r2SCAN run on trigonal BiScWO6 in P-31c, trigonal finished: bulk over shear modulus = 2.13, longitudinal sound speed = 5.59 km/s, transverse sound speed = 3.00 km/s, mean sound speed = 3.35 km/s, Debye temperature = 421 K, minimum lattice thermal conductivity = 1.1 W/(m K)